Within r²SCAN, 155Gd Mössbauer spectroscopy of K<sub>7</sub>CaGd<sub>2</sub>B<sub>15</sub>O<sub>30</sub> [R32, #155] is found to have an isomer shift against a source in SmPd3 (Gd) of 0.49 mm/s, a quadrupole coupling (Gd) of -1.86 mm/s, a field gradient Vzz (Gd) of -4.23 ×10²¹ V/m² and a field gradient's asymmetry (Gd) of 0.00. 155Gd Mössbauer spectroscopy of GdNi<sub>2</sub>GeSi [I4mm, #107] was studied in r²SCAN, where its isomer shift against a source in SmPd3 (Gd) equals 0.55 mm/s, its quadrupole coupling (Gd) equals -0.69 mm/s, its field gradient Vzz (Gd) equals -1.57 ×10²¹ V/m² and its field gradient's asymmetry (Gd) equals 0.00. Within r²SCAN, 155Gd Mössbauer spectroscopy of GdFeC<sub>2</sub> [Amm2, #38] is found to have an isomer shift against a source in SmPd3 (Gd) of 0.54 mm/s, a quadrupole coupling (Gd) of -2.11 mm/s, a field gradient Vzz (Gd) of -4.80 ×10²¹ V/m² and a field gradient's asymmetry (Gd) of 0.83. 155Gd Mössbauer spectroscopy of EuGdAl<sub>3</sub>O<sub>7</sub> [P2<sub>1</sub>, #4] was studied in r²SCAN, where its isomer shift against a source in SmPd3 (Gd) equals 0.63 mm/s, its quadrupole coupling (Gd) equals -8.99 mm/s, its field gradient Vzz (Gd) equals -20.4 ×10²¹ V/m² and its field gradient's asymmetry (Gd) equals 0.22. 155Gd Mössbauer spectroscopy of RbGdAgTe<sub>3</sub> [Cmcm, #63] was studied in r²SCAN+rVV10, where its isomer shift against a source in SmPd3 (Gd) equals 0.53 mm/s, its quadrupole coupling (Gd) equals -2.35 mm/s, its field gradient Vzz (Gd) equals -5.35 ×10²¹ V/m² and its field gradient's asymmetry (Gd) equals 0.90. 155Gd Mössbauer spectroscopy of CsGdW<sub>2</sub>O<sub>8</sub> [P-3m1, #164] was studied in r²SCAN, where its isomer shift against a source in SmPd3 (Gd) equals 0.53 mm/s, its quadrupole coupling (Gd) equals -3.20 mm/s, its field gradient Vzz (Gd) equals -7.28 ×10²¹ V/m² and its field gradient's asymmetry (Gd) equals 0.00. 155Gd Mössbauer spectroscopy of RbGd<sub>2</sub>CuSe<sub>4</sub> [Cmcm, #63] was studied in r²SCAN+rVV10, where its isomer shift against a source in SmPd3 (Gd) equals 0.56 mm/s, its quadrupole coupling (Gd) equals 0.76 mm/s, its field gradient Vzz (Gd) equals 1.74 ×10²¹ V/m² and its field gradient's asymmetry (Gd) equals 0.11.